DFT results

Task: estimate the r²SCAN result for MnGa3Nb11WO36 (P1).
Answer: G-modulus 52 GPa and E 130 GPa

Task: estimate the r²SCAN result for cubic Ti6IrPd (No. 200).
Answer: formation energy per atom -0.48 eV per atom